Simulation summary

r2SCAN+rVV10 run on GaHf4Se8 in R-3m finished: E above hull = 66 meV per atom, cohesive energy per atom = 5.31 eV per atom, N(E_F) = 0.31 per eV per atom, unrenormalized Sommerfeld coefficient γ_0 = 9.5 mJ/(mol K²), ρ = 7.03 g/cm3, ΔH_f (incl. SOC) = -1.358 eV per atom
r2SCAN meta-GGA run on Mg11In13 in Cmmm finished: E above hull = 5 meV per atom, cohesive energy per atom = 2.21 eV per atom, N(E_F) = 0.36 per eV per atom, unrenormalized Sommerfeld coefficient γ_0 = 20.4 mJ/(mol K²), ρ = 5.29 g/cm3
r2SCAN+rVV10 run on Pr4CuBr5 in C2/m finished: E above hull = 7 meV per atom, N(E_F) = 0.42 per eV per atom, unrenormalized Sommerfeld coefficient γ_0 = 10.0 mJ/(mol K²), ρ = 5.42 g/cm3
r2SCAN meta-GGA run on Y2Ni2Ag in P4/mbm finished: E above hull = 22 meV per atom, cohesive energy per atom = 4.43 eV per atom, N(E_F) = 0.69 per eV per atom, unrenormalized Sommerfeld coefficient γ_0 = 8.15 mJ/(mol K²), ρ = 6.96 g/cm3
r2SCAN meta-GGA run on MnS2 in Fd-3m finished: E above hull = 9 meV per atom, cohesive energy per atom = 3.82 eV per atom, N(E_F) = 0.02 per eV per atom, unrenormalized Sommerfeld coefficient γ_0 = 0.15 mJ/(mol K²), ρ = 3.55 g/cm3; vs measured: MnS2 (cubic, Pa-3): density = 3.463 g/cm³
r2SCAN meta-GGA run on LaPdAl2Ge in I4mm finished: E above hull = 0.0 meV per atom, cohesive energy per atom = 4.70 eV per atom, N(E_F) = 0.26 per eV per atom, unrenormalized Sommerfeld coefficient γ_0 = 3.10 mJ/(mol K²), ρ = 6.18 g/cm3
r2SCAN meta-GGA run on MgHfZn3 in Cmcm finished: E above hull = 32 meV per atom, cohesive energy per atom = 2.69 eV per atom, N(E_F) = 0.47 per eV per atom, unrenormalized Sommerfeld coefficient γ_0 = 5.50 mJ/(mol K²), ρ = 7.82 g/cm3, ΔH_f (incl. SOC) = -0.197 eV per atom
r2SCAN meta-GGA run on Li2La2Ge3 in Cmcm finished: E above hull = 0.0 meV per atom, cohesive energy per atom = 4.05 eV per atom, N(E_F) = 0.16 per eV per atom, unrenormalized Sommerfeld coefficient γ_0 = 2.59 mJ/(mol K²), ρ = 5.56 g/cm3
r2SCAN meta-GGA run on Ir2ZnGe in P4/mmm finished: E above hull = 114 meV per atom, cohesive energy per atom = 5.08 eV per atom, N(E_F) = 0.33 per eV per atom, unrenormalized Sommerfeld coefficient γ_0 = 3.08 mJ/(mol K²), ρ = 15.66 g/cm3, ΔH_f (incl. SOC) = -0.156 eV per atom
r2SCAN+rVV10 run on FeTaSe4 in P2/m finished: E above hull = 58 meV per atom, cohesive energy per atom = 4.60 eV per atom, N(E_F) = 0.23 per eV per atom, unrenormalized Sommerfeld coefficient γ_0 = 3.24 mJ/(mol K²), ρ = 6.86 g/cm3, ΔH_f (incl. SOC) = -0.590 eV per atom
r2SCAN meta-GGA run on BaZnGa in Cmce finished: E above hull = 44 meV per atom, cohesive energy per atom = 2.49 eV per atom, N(E_F) = 0.74 per eV per atom, unrenormalized Sommerfeld coefficient γ_0 = 5.25 mJ/(mol K²), ρ = 5.26 g/cm3
r2SCAN+rVV10 run on VOSe in P3m1 finished: E above hull = 184 meV per atom, cohesive energy per atom = 5.11 eV per atom, N(E_F) = 0.61 per eV per atom, unrenormalized Sommerfeld coefficient γ_0 = 4.35 mJ/(mol K²), ρ = 5.19 g/cm3
r2SCAN meta-GGA run on Li5Au6Sn in Immm finished: E above hull = 5 meV per atom, cohesive energy per atom = 3.12 eV per atom, N(E_F) = 0.20 per eV per atom, unrenormalized Sommerfeld coefficient γ_0 = 5.6 mJ/(mol K²), ρ = 11.68 g/cm3, ΔH_f (incl. SOC) = -0.475 eV per atom
r2SCAN meta-GGA run on CeCoSiH in P4/nmm finished: E above hull = 0.0 meV per atom, cohesive energy per atom = 4.61 eV per atom, N(E_F) = 0.62 per eV per atom, unrenormalized Sommerfeld coefficient γ_0 = 5.84 mJ/(mol K²), ρ = 6.47 g/cm3
r2SCAN meta-GGA run on Zr2WB6 in P6/mmm finished: E above hull = 99 meV per atom, cohesive energy per atom = 7.01 eV per atom, N(E_F) = 0.26 per eV per atom, unrenormalized Sommerfeld coefficient γ_0 = 5.58 mJ/(mol K²), ρ = 8.20 g/cm3, ΔH_f (incl. SOC) = -0.725 eV per atom
r2SCAN meta-GGA run on YAu4Sb in F-43m finished: E above hull = 121 meV per atom, cohesive energy per atom = 3.80 eV per atom, N(E_F) = 0.14 per eV per atom, unrenormalized Sommerfeld coefficient γ_0 = 1.98 mJ/(mol K²), ρ = 13.3 g/cm3, ΔH_f (incl. SOC) = -0.423 eV per atom
r2SCAN meta-GGA run on Zr6Ni16Si7 in Fm-3m finished: E above hull = 0.0 meV per atom, cohesive energy per atom = 5.66 eV per atom, N(E_F) = 0.56 per eV per atom, unrenormalized Sommerfeld coefficient γ_0 = 38.6 mJ/(mol K²), ρ = 7.57 g/cm3
r2SCAN+rVV10 run on Ca3GaBi3 in Pnma finished: E above hull = 7 meV per atom, cohesive energy per atom = 3.30 eV per atom, N(E_F) = 0.04 per eV per atom, unrenormalized Sommerfeld coefficient γ_0 = 0.70 mJ/(mol K²), ρ = 6.31 g/cm3, ΔH_f (incl. SOC) = -0.810 eV per atom
r2SCAN meta-GGA run on Ti2Mo in Pnma finished: E above hull = 40 meV per atom, cohesive energy per atom = 5.05 eV per atom, N(E_F) = 1.13 per eV per atom, unrenormalized Sommerfeld coefficient γ_0 = 7.95 mJ/(mol K²), ρ = 6.48 g/cm3
r2SCAN meta-GGA run on MgPt2Zn2 in P4/mbm finished: E above hull = 25 meV per atom, cohesive energy per atom = 3.85 eV per atom, N(E_F) = 0.22 per eV per atom, unrenormalized Sommerfeld coefficient γ_0 = 2.65 mJ/(mol K²), ρ = 11.85 g/cm3, ΔH_f (incl. SOC) = -0.618 eV per atom
r2SCAN meta-GGA run on TbAuAl in Pnma (remark: 4f levels left out) finished: E above hull = 0.0 meV per atom, N(E_F) = 0.51 per eV per atom, unrenormalized Sommerfeld coefficient γ_0 = 3.60 mJ/(mol K²), ρ = 10.19 g/cm3, ΔH_f (incl. SOC) = -0.889 eV per atom
r2SCAN meta-GGA run on Y2ScAuO in P4/mmm finished: E above hull = 107 meV per atom, cohesive energy per atom = 5.34 eV per atom, N(E_F) = 0.81 per eV per atom, unrenormalized Sommerfeld coefficient γ_0 = 9.55 mJ/(mol K²), ρ = 7.48 g/cm3, ΔH_f (incl. SOC) = -1.652 eV per atom
r2SCAN meta-GGA run on Mg3Zn in Cmcm finished: E above hull = 10 meV per atom, cohesive energy per atom = 1.70 eV per atom, N(E_F) = 0.34 per eV per atom, unrenormalized Sommerfeld coefficient γ_0 = 3.20 mJ/(mol K²), ρ = 2.88 g/cm3; vs measured: Mg3Zn (amorphous): density = 2.65 g/cm³ (metallic glass)
r2SCAN meta-GGA run on Er2ReC2 in Pnma (remark: 4f levels left out) finished: E above hull = 0.0 meV per atom, N(E_F) = 0.36 per eV per atom, unrenormalized Sommerfeld coefficient γ_0 = 4.20 mJ/(mol K²), ρ = 11.31 g/cm3, ΔH_f (incl. SOC) = -0.588 eV per atom
r2SCAN meta-GGA run on CaNiSi in C2/m finished: E above hull = 56 meV per atom, cohesive energy per atom = 4.34 eV per atom, N(E_F) = 0.51 per eV per atom, unrenormalized Sommerfeld coefficient γ_0 = 3.63 mJ/(mol K²), ρ = 3.73 g/cm3
r2SCAN meta-GGA run on NbFeP in P21/m finished: E above hull = 31 meV per atom, cohesive energy per atom = 5.58 eV per atom, N(E_F) = 0.41 per eV per atom, unrenormalized Sommerfeld coefficient γ_0 = 2.88 mJ/(mol K²), ρ = 7.72 g/cm3
r2SCAN meta-GGA run on ZrRh5P in P4/mmm finished: E above hull = 14 meV per atom, cohesive energy per atom = 5.95 eV per atom, N(E_F) = 0.53 per eV per atom, unrenormalized Sommerfeld coefficient γ_0 = 8.82 mJ/(mol K²), ρ = 10.28 g/cm3
r2SCAN meta-GGA run on MgZrAgAu in F-43m finished: E above hull = 0.0 meV per atom, cohesive energy per atom = 3.83 eV per atom, N(E_F) = 0.41 per eV per atom, unrenormalized Sommerfeld coefficient γ_0 = 3.84 mJ/(mol K²), ρ = 9.31 g/cm3, ΔH_f (incl. SOC) = -0.429 eV per atom
r2SCAN meta-GGA run on SrIr2In5 in Immm finished: E above hull = 23 meV per atom, cohesive energy per atom = 3.90 eV per atom, N(E_F) = 0.46 per eV per atom, unrenormalized Sommerfeld coefficient γ_0 = 8.72 mJ/(mol K²), ρ = 9.27 g/cm3, ΔH_f (incl. SOC) = -0.385 eV per atom
r2SCAN+rVV10 run on RuV5Te12 in C2/m finished: E above hull = 129 meV per atom, cohesive energy per atom = 3.81 eV per atom, N(E_F) = 0.52 per eV per atom, unrenormalized Sommerfeld coefficient γ_0 = 22.0 mJ/(mol K²), ρ = 6.72 g/cm3, ΔH_f (incl. SOC) = -0.396 eV per atom
r2SCAN meta-GGA run on NiCu4 in I4/mmm finished: E above hull = 23 meV per atom, cohesive energy per atom = 4.02 eV per atom, N(E_F) = 0.46 per eV per atom, unrenormalized Sommerfeld coefficient γ_0 = 5.45 mJ/(mol K²), ρ = 9.28 g/cm3
r2SCAN meta-GGA run on LaY2Ni in Pnma finished: E above hull = 7 meV per atom, cohesive energy per atom = 4.40 eV per atom, N(E_F) = 0.66 per eV per atom, unrenormalized Sommerfeld coefficient γ_0 = 6.28 mJ/(mol K²), ρ = 5.54 g/cm3